Calculated properties

| Formula | Symmetry | Theory | Energy of mixing ΔE_mix (reference states: Cu3PS4 and Cu3AsS4, both in space group Pmn21) [meV per atom] |
|---|---|---|---|
| Cu6AsPS8 | Pm | DFT (PBE) | 2.101 |